First-principles data

crystal & space group & method & result \\
\hline
AgMgInF6 & P4_2nm & DFT-r2SCAN & αe 3.41; polaron binding energy for electrons 162 meV; e⁻ polaron eff. mass 1.1 m₀; hole Fröhlich coupling constant 13.3; effective longitudinal optical phonon frequency 45 meV \\
SnBr2 & Pnma & r2SCAN+rVV10 and r2SCAN & αe 3.64; polaron binding energy for electrons 66 meV; effective longitudinal optical phonon frequency 17 meV \\
LiCaPO4 & P31c & DFT-r2SCAN & αe 4.39; polaron binding energy for electrons 209 meV; e⁻ polaron eff. mass 1.8 m₀; effective longitudinal optical phonon frequency 45 meV \\
RbPrTe4 & P4/nbm & r2SCAN+rVV10 and r2SCAN & αe 0.858; polaron binding energy for electrons 13 meV; e⁻ polaron eff. mass 0.64 m₀; hole Fröhlich coupling constant 0.776; binding energy E_pol of a hole polaron 12 meV; h⁺ polaron eff. mass 0.46 m₀ \\
BaNb2N4 & Cc & DFT-r2SCAN & αe 2.29; polaron binding energy for electrons 143 meV; e⁻ polaron eff. mass 2.9 m₀; hole Fröhlich coupling constant 3.13; binding energy E_pol of a hole polaron 195 meV \\
Cs2Mo3O9(TeO3) & P6_3 & DFT-r2SCAN & αe 5.01; polaron binding energy for electrons 274 meV; effective longitudinal optical phonon frequency 53 meV \\
NaZnSiO3(OH) & P2_12_12_1 & DFT-r2SCAN & αe 2.62; polaron binding energy for electrons 161 meV; e⁻ polaron eff. mass 0.77 m₀; hole Fröhlich coupling constant 6.38; effective longitudinal optical phonon frequency 59 meV \\
Sr4HfZr3O12 & P-1 & DFT-r2SCAN & αe 2.55; polaron binding energy for electrons 193 meV; e⁻ polaron eff. mass 1.3 m₀; effective longitudinal optical phonon frequency 73 meV \\
Tl5Se2Br & I4/mcm & r2SCAN+rVV10 and r2SCAN & αe 0.913; polaron binding energy for electrons 13 meV; e⁻ polaron eff. mass 0.27 m₀; hole Fröhlich coupling constant 0.947; binding energy E_pol of a hole polaron 14 meV; h⁺ polaron eff. mass 0.28 m₀ \\
GaAl3N4 & P-43m & DFT-r2SCAN & αe 0.771; polaron binding energy for electrons 82 meV; e⁻ polaron eff. mass 0.51 m₀; hole Fröhlich coupling constant 1.87; binding energy E_pol of a hole polaron 203 meV; h⁺ polaron eff. mass 2.3 m₀ \\
BaCN2 & R-3m & DFT-r2SCAN & αe 3.11; polaron binding energy for electrons 132 meV; e⁻ polaron eff. mass 1.1 m₀; effective longitudinal optical phonon frequency 40 meV \\
rhombohedral BaTiO3 & - & DFT-r2SCAN & αe 2.84; polaron binding energy for electrons 242 meV; hole Fröhlich coupling constant 3.23; binding energy E_pol of a hole polaron 276 meV \\
SrSnO3 & Imma & DFT-r2SCAN & αe 1.73; polaron binding energy for electrons 105 meV; e⁻ polaron eff. mass 0.46 m₀; effective longitudinal optical phonon frequency 59 meV \\
chalcopyrite AgGaSe2 & - & DFT-r2SCAN & αe 0.257; polaron binding energy for electrons 6.6 meV; e⁻ polaron eff. mass 0.10 m₀; hole Fröhlich coupling constant 0.538; binding energy E_pol of a hole polaron 14 meV; effective longitudinal optical phonon frequency 26 meV \\
BiTeO4 & C2 & DFT-r2SCAN & αe 2.59; polaron binding energy for electrons 139 meV; e⁻ polaron eff. mass 1.5 m₀; hole Fröhlich coupling constant 3.48; binding energy E_pol of a hole polaron 189 meV; effective longitudinal optical phonon frequency 52 meV \\
ordered Sn0.5Si0.5Se2 & P-42c & r2SCAN+rVV10 and r2SCAN & αe 0.480; polaron binding energy for electrons 11 meV; e⁻ polaron eff. mass 0.19 m₀; effective longitudinal optical phonon frequency 23 meV \\